Calculated properties

Na2NpGeTe4 (P2/m) / r2SCAN+rVV10 / conduction-band effective mass along b 4.0 m_0 / electron effective mass m_e* at 7° to [101̄] 13 m_0 / electron effective mass m_e* at 7° to [101] 37 m_0
S (Fddd, No. 70) / r2SCAN+rVV10 / electron mass parallel to the a-axis 0.62 m_0 / electron effective mass along c 1.1 m_0 / conduction-band effective mass along b 2.1 m_0
NaIn2F7 (Cmmm) / r2SCAN / electron mass parallel to the a-axis 0.46 m_0 / electron effective mass along c 0.50 m_0 / conduction-band effective mass along b 0.51 m_0
kasolite (PbUSiO₆·H₂O) / r2SCAN / conduction-band effective mass along b 11 m_0
VAl₂F₉ (P3̄m1, No. 164) / r2SCAN+U / m_e* in the ab plane 17 m_0
CdI2-type MgI₂ / r2SCAN+rVV10 / m_e* in the ab plane 0.40 m_0 / electron effective mass along c 1.4 m_0
CsMgAuSe2 (Cmme) / r2SCAN+rVV10 / conduction-band effective mass along b 0.38 m_0 / electron effective mass along c 0.41 m_0 / electron mass parallel to the a-axis 0.45 m_0
TiRb₄O₄ (P1̄, No. 2) / r2SCAN / electron effective mass m_e* at 27° to [101̄] 0.52 m_0 / conduction-band effective mass 21° off the ac-plane normal 0.57 m_0 / electron effective mass m_e* at 6° to [101] 0.61 m_0
C₂₄H₂₀Br₂N₂O₄ (P1̄, No. 2) / r2SCAN+rVV10 / electron effective mass m_e* at 16° from a 2.4 m_0 / electron effective mass m_e* at 8° to [111] 3.3 m_0 / electron effective mass m_e* (26° off the b-axis) 8.9 m_0
Ti₃La₄O₁₂ (R3̄, No. 148) / r2SCAN / m_e* in the ab plane 2.4 m_0 / electron effective mass along c 26 m_0
PtFe₂Cl₈ (C2/m, No. 12) / r2SCAN+U+rVV10 / conduction-band effective mass along b 13 m_0 / electron effective mass along a direction 21° from the reciprocal axis c* 43 m_0
MgCa₅Se₆ (C2/m, No. 12) / r2SCAN+rVV10 / electron effective mass m_e* at 2° to [101̄] 0.40 m_0 / electron effective mass perpendicular to that direction 0.42 m_0